Calculated properties

r2SCAN+rVV10 run on ordered MgTe0.75S0.25 [Pmm2] finished: shear modulus μ = 14.7 GPa, modulus of elasticity in tension = 39.6 GPa, Poisson's coefficient ν = 0.34, ρ_calc = 3.51 g/cm^3, inverse volume compressibility = 42.5 GPa, universal elastic anisotropy (A_U) = 1.1
DFT (r2SCAN) run on Ca2YScS4 [P2/m] finished: interband contribution to ε_2 at 3 eV = 0.58, interband contribution to ε_2 at 5 eV = 4.1
DFT (r2SCAN) run on YMg4Pt5 [P4/mmm] finished: mean Bader charge on yttrium atoms = 1.73 e, mean Bader charge on magnesium atoms = 1.62 e, mean Bader charge on platinum atoms = -1.65 e
r2SCAN+rVV10 with HSE06 band edges run on ordered In0.875Al0.125P [F-43m], aluminum-site vacancy (remark: further charges may be stable) finished: luminescence band width at 300 K for capture of an electron by the defect with charge -2 = 0.22 eV
DFT-PBEsol run on Mg2AuCu3 [R-3m] finished: wavenumber of the lowest-lying optical phonon at the Brillouin zone centre (negative if imaginary) = 72.69 cm^-1, phonon-limited in-plane resistivity ρ_ab at 300 K = 8.427 μΩ-cm, c-axis resistivity due to electron-phonon scattering at 300 K = 10.68 μΩ-cm, λ_ep = 0.356, electron mean free path at 300 K = 11.51 nm
DFT (r2SCAN) run on Ti3ZnIn2 [P4/mmm] finished: resistivity–mean free path product along the worst axis = 88.6 ×10⁻¹⁶ Ω m², spin polarisation of the current = 5 %
DFT (r2SCAN) run on NbNiCuAl [F-43m] finished: average Bader volume of Nb = 14.0 Å^3, average Bader volume of Ni = 16.4 Å^3, average Bader volume of Cu = 15.3 Å^3, average Bader volume of Al = 8.4 Å^3
DFT (r2SCAN) run on BaCa2In6O12 [P-6] finished: frequency ω of the strongest infrared-active mode = 351 cm^-1, intensity of the strongest IR band = 3398 km/mol, combined IR intensity of all vibrational modes = 14217 km/mol, frequency of the highest polar LO mode = 618 cm^-1